Crystal & Space group & Functional & Largest spin moment within a sphere [μB] \\
\hline
MnC12N4H8Se2Cl2 & P-1 & r2SCAN+rVV10 & 4.28 \\